r²SCAN+rVV10 gives SrCu2GeS2Se2 (C2) a volume per atom of 22.1 Å³ per atom.